Simulation summary

Q: What does HSE12s give for BaSrZnGe (Amm2, No. 38)?
A: The lowest optical phonon at the zone centre (negative if imaginary) is 75.58 cm⁻¹.

Q: What does DFT-PBEsol give for niobium arsenide (NbAs) (I4_1md, No. 109) ((100) plane strained biaxially by -1.2%)?
A: The lowest optical phonon at the zone centre (negative if imaginary) is 150.8 cm⁻¹.

Task: estimate the PET-OMat-S (machine-learned potential) result for CuCAsS (R3m).
Answer: lowest optical phonon at the zone centre (negative if imaginary) -67.35 cm⁻¹

Task: estimate the r2SCAN+rVV10 result for VSTe (P3m1, No. 156).
Answer: lowest optical phonon at the zone centre (negative if imaginary) 19.81 cm⁻¹

Task: estimate the DFT-r2SCAN result for lead dioxide (PbO2) (C2/m, No. 12).
Answer: lowest optical phonon at the zone centre (negative if imaginary) 75.82 cm⁻¹

Task: estimate the PET-OMat-S (machine-learned potential) result for Cs2TiF4Cl2 (C2/m, No. 12) (2 GPa).
Answer: lowest optical phonon at the zone centre (negative if imaginary) 36.17 cm⁻¹

Q: What does DFT-PBEsol give for ordered Ge0.5Si2.5C (R3m, No. 160)?
A: The lowest optical phonon at the zone centre (negative if imaginary) is 50.28 cm⁻¹.

Task: estimate the DFT-PBEsol result for FrNiH (Cmcm, No. 63).
Answer: lowest optical phonon at the zone centre (negative if imaginary) 41.89 cm⁻¹

Q: What does DFT-HSE06 give for Li2TlBiBr6 (R-3, No. 148)?
A: The lowest optical phonon at the zone centre (negative if imaginary) is 27.71 cm⁻¹.

Task: estimate the optPBE-vdW result for hexagonal tungsten carbide (+1.6% axial strain in the [0001] direction).
Answer: lowest optical phonon at the zone centre (negative if imaginary) 523.9 cm⁻¹

Task: estimate the HSEsol result for vanadium phosphide (VP) (I4_1md, No. 109).
Answer: lowest optical phonon at the zone centre (negative if imaginary) 246.6 cm⁻¹

Q: What does DFT-PBEsol give for Hf3AuAl3Si2 (P-62m)?
A: The lowest optical phonon at the zone centre (negative if imaginary) is 73.95 cm⁻¹, the resistivity from phonons at 300 K (in the basal plane) is 125.3 μΩ cm, the resistivity from phonons at 300 K (along c) is 136.7 μΩ cm, the electron-phonon coupling constant λ is 1.159 and the electrons' mean free path at 300 K is 3.095 nm.

Task: estimate the DFT-HSE06 result for HfCuAg3Zn (R3m, No. 160).
Answer: lowest optical phonon at the zone centre (negative if imaginary) -32.79 cm⁻¹

Task: estimate the PET-OMat-S+D3(BJ) (machine-learned potential) result for ZrSn2S3Se3 (P3m1, No. 156) ((0001) plane strained biaxially by +1%).
Answer: lowest optical phonon at the zone centre (negative if imaginary) 20.25 cm⁻¹

Q: What does EAM (force field) give for Ag4Al3 (Immm, No. 71) ((001) plane strained biaxially by +2%) (remark: doubtful: it relaxed to a cell whose proportions differ from the given one's by over 8%)?
A: The lowest optical phonon at the zone centre (negative if imaginary) is 26.28 cm⁻¹.

Q: What does DFT (LDA) give for Cu2ZnI4 (P-42m, No. 111)?
A: The lowest optical phonon at the zone centre (negative if imaginary) is 55.04 cm⁻¹.